Computed values

According to r2SCAN+rVV10, CuPN2 (I-42d) has a total magnetic moment per atom of 0.00 μ_B/atom.
According to HSE06, the complex formed by a silicon atom occupying an arsenic lattice site and a silicon atom occupying a gallium lattice site in zinc blende gallium(III) arsenide (F-43m) has a pairing energy for Si(As)^- + Si(Ga)^+ -> (Si(As)–Si(Ga))^0 (> 0 is attractive) of 0.61 eV.
According to r²SCAN, YAg2SbS4 (P2/m) has an atomic volume of 21.4 Å³ per atom.
At the r2SCAN+rVV10 level, C16H11Cl7CoN3 (P-1) shows a ΔHf of -0.18 eV per atom.
At the PET-OMat-S (machine-learned potential) level, Nb2Co3Sn2 (R3m) shows a C44 of 47.83 GPa, a Poisson's ratio νH in the Hill approximation of 0.380, an aggregate compressional wave velocity VP of 4.997 km/s, a polycrystalline transverse sound velocity of 2.199 km/s and a ΘD (elastic) of 292.6 K.
According to PET-OMat-S (machine-learned potential), Cr3PtAu4 (P2/m) (+1.2% strain applied along the [100] axis) has an E(ε) − E(0) of 0.720 meV/atom and a longitudinal stress in uniaxial tension (+) or compression (−) of 1.421 GPa.
According to r²SCAN, CaCr2Se4 (P2/m) has a volume magnetization μ0M of 0.44 T.
At the r2SCAN and HSE06 level, Li2CuW2O8 (P-1) shows a highest longitudinal-optic (LO) polar mode frequency of 956 1/cm.
At the r²SCAN level, La2Rh4GaSn3 (P-4m2) shows an imaginary part of the interband dielectric function at 3 eV of 8.4 and an imaginary part of the interband dielectric function at 5 eV of 6.6.
According to r2SCAN+rVV10, gold(II) sulfate (Pbca) has a 44 component of the elastic stiffness tensor in Voigt notation of 10.0 GPa, a 55 component of the elastic stiffness tensor in Voigt notation of 19.8 GPa and a 66 component of the elastic stiffness tensor in Voigt notation of 13.0 GPa.
At the r²SCAN level, ScZrAu4 (P4/mmm) shows an Au–Au nearest-neighbor distance of 2.87 Å, a closest Sc–Au contact distance of 2.90 Å and a closest Zr–Au contact distance of 2.91 Å.
At the r²SCAN level, Tl2ScInO6 (R3) shows a closest Sc–O contact distance of 2.08 Å, a closest In–O contact distance of 2.14 Å and a closest Tl–O contact distance of 2.19 Å.
According to r²SCAN, EuPtGa (Pnma) has a calculated density of 11.1 g/cm^3.
According to r²SCAN, SrCr6Ge6 (Amm2) has a density of states at the Fermi energy of 0.31 per eV per atom.
According to HSE06, LaFeNiSi2 (I-4m2) (remark: without LO-TO splitting) has a highest Γ-point phonon frequency of 366 1/cm.
According to r²SCAN, LaRh2Ga9 (P6/mmm) has a real permittivity ε′ at 633 nm of -3.5 and an Im(ε) at 633 nm of 40.
At the r²SCAN level, Co3PdPt12 (P4/mmm) shows a density of states at the Fermi level with spin-orbit coupling of 0.89 per eV per atom.
According to r²SCAN, La4RhAl12 (Im-3m) has a reflectance at 450 nm of 57 %, a reflectance at 550 nm of 60 %, a reflectance at 633 nm of 59 % and a reflectance at 650 nm of 59 %.
According to r²SCAN, ZrTa5 (Cmmm) has a real permittivity ε′ at 633 nm of -6.7 and an Im(ε) at 633 nm of 6.8.
At the r2SCAN+rVV10 level, AgMgGaTe3 (Cm) (for T = 300 K) shows an a-axis lattice thermal conductivity of a single 100 nm grain of 0.91 W/mK, a grain-interior phonon thermal conductivity parallel to b at 100 nm grain size of 1.8 W/mK and an intragranular κ_lat along the c axis (grain size 100 nm) of 0.86 W/mK.
According to r²SCAN, Ti4Co3Zn (Pmmm) has an unscreened Drude ħω_p of 2.92 eV, an unscreened plasma energy (minimum over polarisation directions) of 2.58 eV, a lowest bulk plasmon energy of 15.54 eV, a fraction of incident sunlight absorbed by an opaque specimen of 47 %, a visible transmittance T_vis at a film thickness of 10 nm of 21 % and a width of the hyperbolic region of 0.00 eV.
At the r2SCAN+rVV10 level, the N-terminated Ta2N(0001)/Ir(111) interface (remark: this method failed its lab check) shows a work of separation (WoS) of 2.48 J m-2, a work of adhesion (lesser of the work of separation and twice the metal surface energy) of 2.48 J m-2 and a wetting angle θ of 98 degrees.
According to r²SCAN, Sc6RhIr5 (Cmmm) has a density of states at the Fermi energy of 0.21 per eV per atom.
According to r2SCAN+rVV10, Cs4HTeI (I4mm) has a computed minimum direct band gap of 2.48 eV and a computed band gap including spin-orbit coupling of 2.27 eV.